Calculated properties

| Formula | Space group | Theory | Isochoric heat capacity CV at T = 50 K [J/(mol K)] | Isochoric heat capacity CV at T = 100 K [J/(mol K)] | Isochoric heat capacity CV at T = 200 K [J/(mol K)] | Isochoric heat capacity CV at T = 298 K [J/(mol K)] | Isochoric heat capacity CV at T = 600 K [J/(mol K)] | Isochoric heat capacity CV at T = 1000 K [J/(mol K)] |
|---|---|---|---|---|---|---|---|---|
| CuNiV4O12 | C2, No. 5 | r2SCAN+U | 58 | 149 | 265 | 328 | 405 | 432 |